Calculated properties

At the DFT-r2SCAN level, Ti4Mn2AlC5 [P63/mmc] shows a calculated band gap of 0.0 eV.

According to DFT-r2SCAN, Fe3IrCd [P-1] (remark: the magnetic order is undecided) has a largest atomic moment of 3.09 μB and a size of the spin polarisation at Fermi level of 31 %.

At the r²SCAN+rVV10 with HSE06 band edges level, AlB2-type YSi<sub>2</sub>(10-10)/CaS(100), coincidence cell 2 (remark: this method failed a lab check: a barrier's change between two metals on one substrate) shows an electron barrier of 1.51 eV and a hole barrier of 1.89 eV.

According to DFT-HSE06, dipotassium hexafluoromanganate [P6<sub>3</sub>mc, no. 186] has a calculated least direct gap of 5.73 eV.